DFT results

With r²SCAN+rVV10, we obtain for Cd$_3$In$_2$Te$_5$Cl$_2$ (space group Pmma) a volume of the conventional unit cell of 800.9 Å³ and a number of formula units Z of 2.
With DFT-PBEsol, we obtain for BaIn2Te4 (space group P4/nbm) a volume of the conventional unit cell (14 atoms) of 507.3 Å³.
Calculations on Ba$_8$Pd$_8$O$_{23}$ (space group P$\bar{1}$) with r²SCAN+U yield a volume of the conventional unit cell (78 atoms) of 1200 Å³.
Calculations on scheelite-type BaMoO4 (space group I41/a) with DFT-r2SCAN yield a volume of the conventional unit cell (Z = 4) of 402.2 Å³ and a volume per atom of 16.76 Å³.
With PET-OMat-S (machine-learned potential), we obtain for NaLiCa$_2$Cl$_6$ (space group R3) a volume of the conventional unit cell (hexagonal axes) of 766.3 Å³, a number of formula units Z of 3 and a volume per atom of 25.54 Å³.
Calculations on CH (space group P$\bar{3}$m1) with rev-vdW-DF2 yield a volume of the conventional unit cell of 25.52 Å³ and a number of formula units Z of 2.
Calculations on Ag$_8$Al (space group I4/mmm) with PET-OMAD-S (machine-learned potential) yield a volume of the conventional unit cell (18 atoms) of 295.7 Å³.
With DFT-r2SCAN, we obtain for LaTiTeO6 (space group P-31c) a volume of the conventional unit cell (Z = 2) of 250.6 Å³ and a volume per atom of 13.92 Å³.
Calculations on Ti2Rh4Ni2B (space group I4/mmm) with r²SCAN+rVV10 yield a volume of the conventional unit cell of 225.0 Å³ and a number of formula units Z of 2.
With PET-OMat-S (machine-learned potential), we obtain for HfTa2N (space group P4/nmm) a volume of the conventional unit cell (Z = 2) of 121.7 Å³.
With PET-OMat-S (machine-learned potential), we obtain for cubic TiLaO3 (space group Pm-3m) a volume of the conventional unit cell (Z = 1) of 62.03 Å³.
With HISS, we obtain for TiCu5 (space group F-43m) a volume of the conventional unit cell of 306.3 Å³ and a number of atoms in the cell of 24.
Calculations on rock-salt SnAs (space group Fm-3m) with DFT-PBEsol yield a volume of the conventional unit cell (8 atoms) of 186.4 Å³.
Calculations on PbCdSe$_2$ (space group R$\bar{3}$m) with PET-MAD-S 1.6 (machine-learned potential) yield a volume of the conventional unit cell (hexagonal axes, Z = 3) of 312.7 Å³.
With r²SCAN+rVV10, we obtain for 2H-VS$_2$ a volume of the conventional unit cell of 106.4 Å³, a number of formula units Z of 2 and a volume per atom of 17.74 Å³.
With PET-OMAD-S (machine-learned potential), we obtain for AgGaGeO$_4$ (space group I$\bar{4}$) a volume of the conventional unit cell of 204.3 Å³ and a number of atoms in the cell of 14.
With vdW-DF2, we obtain for Fr$_4$CuBr$_3$ (space group Cmmm) a volume of the conventional unit cell (Z = 2) of 870.9 Å³ and a volume per atom of 54.43 Å³.
Calculations on CaNiAu$_5$As$_3$ (space group Pm) with DFT-r2SCAN yield a volume of the conventional unit cell of 377.8 Å³ and a number of formula units Z of 2.
With DFT-r2SCAN, we obtain for Lu$_3$Nb$_2$C$_5$ (space group R$\bar{3}$m) a volume of the conventional unit cell (hexagonal axes, Z = 3) of 385.8 Å³.
With DFT-r2SCAN, we obtain for PtBeSi (space group Pnma) a volume of the conventional unit cell (Z = 4) of 158.5 Å³.
With r²SCAN+U, we obtain for BiNiPaO$_6$ (space group P312) a volume of the conventional unit cell (9 atoms) of 116.9 Å³ and a volume per atom of 12.99 Å³.
With r²SCAN+U+rVV10, we obtain for KVHCl$_2$ (space group Cmcm) a volume of the conventional unit cell (20 atoms) of 413.8 Å³ and a volume per atom of 20.69 Å³.
With DFT-PBEsol, we obtain for TiW$_2$NbC$_4$ (space group Pmm2) a volume of the conventional unit cell of 84.81 Å³, a number of formula units Z of 1 and a volume per atom of 10.60 Å³.
With optB88-vdW, we obtain for Bi2Te3-type In$_2$Te$_3$ a volume of the conventional unit cell (hexagonal axes) of 487.6 Å³ and a number of formula units Z of 3.